Simulation summary

DFT (r2SCAN) predicts that LaGa2 intermetallic (P6/mmm) has a conventional cell volume (Z = 1) of 71.76 Å³.
r2SCAN+U gives Li3MnV4O12 (lithium manganese vanadium oxide) (P1) a unit cell volume of 245.2 Å³ and a number of formula units Z of 1.
r2SCAN+rVV10 predicts that GaGeF7 (C2221) has a unit cell volume (Z = 4) of 391.3 Å³ and a volume per atom of 10.87 Å³.
r2SCAN+D4 gives YOCl (Pmmn) a unit cell volume (6 atoms) of 131.6 Å³ and a volume per atom of 21.93 Å³.
r2SCAN+D3(BJ) gives C8H6BrN (P-1) a cell volume V (32 atoms) of 366.1 Å³.
DFT (r2SCAN) predicts that Sn2BO3Cl (P321) has a unit cell volume (Z = 1) of 127.1 Å³ and a volume per atom of 18.16 Å³.
CHGNet 0.3.0 (machine-learned potential) gives WTiO4 (tungsten titanium oxide) (Cmmm) (remark: doubtful: it relaxed to a cell whose proportions differ from the given one's by over 8%) a unit cell volume (Z = 2) of 138.5 Å³.
DFT (r2SCAN) gives MnFe4Si3 (Amm2) a cell volume V (32 atoms) of 373.1 Å³ and a volume per atom of 11.66 Å³.
DFT (PBEsol) predicts that SiSn (P-4m2) has a conventional cell volume of 213.4 Å³ and a number of atoms in the cell of 8.
DFT (PBEsol) predicts that RuCo2NiIrAl5 (Amm2) has a cell volume of 244.8 Å³, a number of formula units Z of 2 and a volume per atom of 12.24 Å³.
DFT (r2SCAN) gives ZrNiAs (zirconium nickel arsenide) (Pnma) a conventional cell volume of 183.7 Å³ and a number of formula units Z of 4.
mBEEF gives MgSbTe2Cl (C2/m) a volume of the conventional unit cell (Z = 4) of 632.7 Å³ and a volume per atom of 31.64 Å³.
DFT (PBEsol) predicts that WRu2Pt intermetallic (P4/mmm) has a cell volume V (Z = 1) of 56.72 Å³.
DFT (PBEsol) gives LaCu2AsP (Fmm2) a volume of the unit cell (20 atoms) of 345.9 Å³.
OFR2 gives Ta2Nb3Au intermetallic (Cmmm) a unit cell volume (12 atoms) of 209.8 Å³ and a volume per atom of 17.48 Å³.
DFT (r2SCAN) gives CuZnPdO4 (Imma) a volume of the conventional unit cell of 306.0 Å³, a number of atoms in the cell of 28 and a volume per atom of 10.93 Å³.
DFT (r2SCAN) predicts that K3ScF2Cl4 (I4/mmm) has a cell volume V (20 atoms) of 726.1 Å³.
BLYP predicts that α-NaSbS2 has a cell volume of 432.6 Å³ and a number of formula units Z of 4.
BEEF-vdW predicts that SnAu2SbBi2 (Cm) has a unit cell volume (Z = 2) of 349.0 Å³.
DFT (PBEsol) predicts that CaScLi2Ga2 intermetallic (P-3m1) has a unit cell volume of 120.8 Å³ and a number of atoms in the cell of 6.
DFT (r2SCAN) predicts that InGeI2Br (Cm) has a cell volume V (20 atoms) of 737.1 Å³ and a volume per atom of 36.86 Å³.
DFT (r2SCAN) gives W3Sb (tungsten antimonide) (P4/nmm) a volume of the conventional unit cell of 149.8 Å³ and a number of formula units Z of 2.
PET-OMat-S (machine-learned potential) gives V2MnAl (P42/mmc) a unit cell volume (Z = 2) of 102.7 Å³ and a volume per atom of 12.84 Å³.
Stillinger-Weber (force field) gives Cd5ZnS4Se2 (P3m1) a volume of the conventional unit cell of 297.1 Å³, a number of atoms in the cell of 12 and a volume per atom of 24.76 Å³.
HISS gives Pb3Sn2Se5 (lead tin selenide) (R-3m) a volume of the unit cell (hexagonal axes, Z = 3) of 849.4 Å³.
PET-OMat-S (machine-learned potential) predicts that ZrNiSi2 (zirconium nickel silicide) (P4mm) has a unit-cell volume of 60.80 Å³ and a number of formula units Z of 1.
rev-vdW-DF2 gives SnZnS2 (tin zinc sulfide) (P63mc) a volume of the conventional unit cell of 200.6 Å³ and a number of atoms in the cell of 8.
DFT (r2SCAN) gives AgCuZnPbTe4 (I-4) a unit-cell volume of 499.1 Å³, a number of formula units Z of 2 and a volume per atom of 31.20 Å³.
hybrid DFT (HSE06) predicts that CaCu4Zn2 intermetallic (I4/mmm) has a volume of the unit cell of 215.0 Å³ and a number of formula units Z of 2.
DFT (r2SCAN) gives Sc5Co4Pd6Al4Sb (I-4) a cell volume (40 atoms) of 619.6 Å³.
DFT-LDA predicts that AgCu4In intermetallic (F-43m) has a volume of the conventional unit cell of 321.5 Å³, a number of atoms in the cell of 24 and a volume per atom of 13.40 Å³.
hybrid DFT (HSE06) predicts that BaAg2InSn intermetallic (I-4m2) has a conventional cell volume (10 atoms) of 274.8 Å³ and a volume per atom of 27.48 Å³.